r²SCAN predicts that NaHoP2O7 (P21/c) has a mean electron effective mass of 0.54 electron masses. r²SCAN predicts that UTl₆O₆ (R-3) has a mean electron effective mass of 7.50 electron masses. r²SCAN predicts that KLiCrO4 (Pna21) has a mean electron effective mass of 14.00 electron masses. r2SCAN+rVV10 predicts that RhCsP₂S₇ (C2) has a mean electron effective mass of 1.60 electron masses. r²SCAN gives Ga₂CdZnCu₂S₆ (P1) (-2.4% biaxial strain in the (001) plane) a mean electron effective mass of 0.17 electron masses. r2SCAN+D3(BJ)-ATM+SOC gives xenon (P6₃/mmc) (at 4.5 GPa) a mean electron effective mass of 0.49 electron masses. r2SCAN+rVV10 predicts that PuAc₂K₃S₆ (C2/m) has a mean electron effective mass of 29.00 electron masses. r2SCAN+rVV10 gives VNiRb₂S₄ (Fddd) a mean electron effective mass of 8.60 electron masses. GLLB-SC predicts that Mg3TeSe2 (Immm) (+2% biaxial strain in the (010) plane) has a mean electron effective mass of 0.31 electron masses. r2SCAN+rVV10 predicts that GaYK₂Cl₆ (R3) has a mean electron effective mass of 1.40 electron masses. r²SCAN predicts that AgGaCr₂O₈·2H₂O (P-1) has a mean electron effective mass of 4.00 electron masses. r²SCAN predicts that Cu₂Te₂O₅Cl₂ (P-4) has a mean electron effective mass of 27.00 electron masses. r2SCAN+rVV10 predicts that AuCuRb₂Br₂Cl₄ (I4/mmm) has a mean electron effective mass of 0.26 electron masses. r²SCAN gives YTiO3Br (C2/m) a mean electron effective mass of 6.90 electron masses. r²SCAN predicts that UY₃Li₄Se₈ (R-3m) has a mean electron effective mass of 0.51 electron masses. r²SCAN predicts that SrBr₂·H₂O (Pnma) has a mean electron effective mass of 0.33 electron masses. r²SCAN gives a two-dimensional crystal of NbSe₂Cl₂ (+1% uniaxial strain in its plane, at right angles to a shortest lattice vector) a mean electron effective mass of 1.47 electron masses. r2SCAN+D3(BJ) predicts that KLiSO₄ (I-4) has a mean electron effective mass of 0.62 electron masses. HSEsol predicts that RuSrCs₂O₆ (Fm-3m) has a mean electron effective mass of 0.77 electron masses. DFT-LDA gives Al₄InP₂As₃ (Imm2) a mean electron effective mass of 0.34 electron masses. r2SCAN+D3(BJ)-ATM predicts that Ba₄N₂HCl (R-3m) has a mean electron effective mass of 0.73 electron masses. r2SCAN+rVV10 predicts that OsCu₂KBr₈ (P-1) has a mean electron effective mass of 1.90 electron masses. r²SCAN gives Zn₅MgSe₆ (P-62m) a mean electron effective mass of 0.15 electron masses. GGA-PBEsol gives CdBa₂O₃ (Immm) a mean electron effective mass of 0.35 electron masses.